With r²SCAN, we obtain for ZrCu7Al5 (space group Imm2) an energy of formation of -0.33 eV per atom.

With r²SCAN, we obtain for HoCuS₂ (holmium copper sulfide) (space group Pnma) a rms displacement at 298 K (Ho, a) of 0.088 Å, a rms displacement at 298 K (Ho, b) of 0.083 Å, a rms displacement at 298 K (Ho, c) of 0.094 Å, a rms displacement at 298 K (Cu, a) of 0.133 Å, a rms displacement at 298 K (Cu, b) of 0.138 Å and a rms displacement at 298 K (Cu, c) of 0.117 Å.

With r²SCAN, we obtain for SrZrN₂ (strontium zirconium nitride) (space group R3̄m) a strongest infrared line of 164 cm-1, a strongest infrared line's intensity of 3913 km/mol, a total infrared intensity of 8893 km/mol and a highest polar longitudinal frequency of 570 cm-1.

Calculations on KCrVCl₆ (potassium chromium vanadium chloride) (space group P3̄1c) with r2SCAN+U+rVV10 yield an electrons per atom (filled shells, K 3p) of 6.0, a band centre from the valence band top (filled shells, K 3p) of -13.26 eV, an electrons per atom (filled shells, Cr 3d) of 4.4, a band centre from the valence band top (filled shells, Cr 3d) of -3.71 eV, an electrons per atom (filled shells, V 3d) of 3.6 and a band centre from the valence band top (filled shells, V 3d) of -0.89 eV.

With r2SCAN+U, we obtain for Rb2NaUI6 (space group P21/c) a site moments (U) of 2.86 μB.

With r²SCAN, we obtain for KSrB12 (space group Fm-3m) a colour CIELAB (L*) of 42, a colour CIELAB (a*) of -3, a colour CIELAB (b*) of -26 and a colour CIELAB (C*) of 26.

Calculations on Pnma Ir3Si4(100) on R-3m CuRhO2(11-20) with r2SCAN+rVV10 (remark: this method failed a lab check: work of separation) yield a work of separation of 3.67 J/m².

Calculations on K2Al2Si3O10 (space group Fdd2) with r²SCAN yield a mean Bader basin volume (K) of 21.9 Å³, a mean Bader basin volume (Al) of 3.5 Å³, a mean Bader basin volume (Si) of 2.7 Å³ and a mean Bader basin volume (O) of 18.4 Å³.

With vdW-DF2, we obtain for the Hf-Ir compound Hf₂Ir (space group I4/mcm) (remark: doubtful: it includes the strain energy of another functional's geometry) an energy of formation of -0.66 eV per atom.

Calculations on LaMn₁₂C₆ (lanthanum manganese carbide) (space group R3̄m) with r²SCAN yield a nearest neighbours (Mn–C) of 2.03 Å and a nearest neighbours (La–C) of 3.09 Å.

With r²SCAN, we obtain for Ca1 La1 Mg1 O6 Ta1 (space group Pc) a powder d of 1.91 pm/V, a largest d with pump and harmonic polarised alike of 2.96 pm/V and a Miller ratio of 0.061 pm/V.

With r²SCAN, we obtain for AgAl₂Te₄ (silver aluminum telluride) (space group P4̄2m) an energy of formation of -0.40 eV per atom.

Calculations on the 151Eu Mössbauer spectrum of Eu-Ni compound EuNi₂ (space group Fd3̄m) with r²SCAN yield an isomer shift against EuF3 (Eu) of -2.5 mm/s and a quadrupole coupling (Eu) of 0.00 mm/s.

Calculations on (H₃O)₂MgZr₂(SO₄)₆·2H₂O (space group P1) with r2SCAN+rVV10 yield a computed band gap of 2.98 eV.

Calculations on the (101) surface plane of Rb-Hg compound RbHg₂ (space group Imma) (Rb-terminated, with 2 Hg beneath) with r²SCAN yield a surface energy of 0.27 J/m².

Calculations on AlTiN₂ (aluminum titanium nitride) (space group P4/mmm) with r²SCAN yield a mean linear thermal expansion (100 K) of 2.2 ppm/K, a mean linear thermal expansion (200 K) of 5.9 ppm/K, a mean linear thermal expansion (300 K) of 8.0 ppm/K, a mean linear thermal expansion (400 K) of 9.1 ppm/K, a mean linear thermal expansion (500 K) of 9.7 ppm/K and a mean linear thermal expansion (700 K) of 10.3 ppm/K.

With r²SCAN, we obtain for Ge1 Mg1 Rb2 Te4 (space group I4̄2m) a density of 4.50 g/cm³, an energy above competing phases of -12 meV/atom and a cohesive energy of 2.88 eV/atom.

With r²SCAN, we obtain for the (101̄0) surface plane of ScRhGe (scandium rhodium germanide) (space group P6̄2m) (Sc-terminated, with Ge beneath) a surface energy of 2.11 J/m².

With r²SCAN, we obtain for V5Ru2Pt3 (space group Cmmm) a net moment of 0.00 μB per atom.

With r²SCAN, we obtain for shandite-type Pd₃Tl₂S₂ a rms displacement along one axis at 0 K (Pd) of 0.043 Å, a rms displacement along one axis at 0 K (Tl) of 0.040 Å and a rms displacement along one axis at 0 K (S) of 0.052 Å.

Calculations on Y3Fe2Ni7 (space group R-3m) with r²SCAN yield a mean Bader charge (Y) of 1.57 e, a mean Bader charge (Fe) of 0.04 e and a mean Bader charge (Ni) of -0.68 e.

Calculations on C₁₀H₆Cl₂N₂S₂ (space group P1̄) (at 1 GPa) with HSE06+D3 yield a mean electron mass of 0.92 electron masses.

Calculations on the (101̄4) surface plane of HfZrN₂ (hafnium zirconium nitride) (space group R3̄m) with PBEsol yield a surface energy of 1.66 J/m².

Calculations on HfZr3Ge2 (space group Fmm2) with r²SCAN yield a nearest neighbours (Ge–Ge) of 2.69 Å, a nearest neighbours (Hf–Ge) of 2.84 Å and a nearest neighbours (Zr–Ge) of 2.84 Å.